Computed values

We ran r2SCAN with the coupling to phonons on Pt5Ge (C2/m, No. 12) and found that its r2SCAN Sommerfeld coefficient is 11.95 mJ/(mol K²).
When CaZn2 (P63/mmc) is calculated with r2SCAN with the coupling to phonons, the r2SCAN Sommerfeld coefficient is 4.05 mJ/(mol K²).
When SmNi2B2C (I4/mmm) is calculated with r2SCAN with the coupling to phonons, the r2SCAN Sommerfeld coefficient is 8.21 mJ/(mol K²).
When Hf8C2O (C2/m, No. 12) is calculated with r2SCAN with the coupling to phonons, the r2SCAN Sommerfeld coefficient is 13.02 mJ/(mol K²).
We ran r2SCAN with the coupling to phonons on PtIrBa6 (R3, No. 146) and found that its r2SCAN Sommerfeld coefficient is 17.06 mJ/(mol K²).
When Ti5O (C2/c, No. 15) is calculated with r2SCAN with the coupling to phonons, the r2SCAN Sommerfeld coefficient is 13.21 mJ/(mol K²).
We ran r2SCAN with the coupling to phonons on SnNi2Tm2 (P4/mbm, No. 127) and found that its r2SCAN Sommerfeld coefficient is 9.00 mJ/(mol K²).
We ran r2SCAN with the coupling to phonons on GaNiTb (Pnma, No. 62) and found that its r2SCAN Sommerfeld coefficient is 6.45 mJ/(mol K²).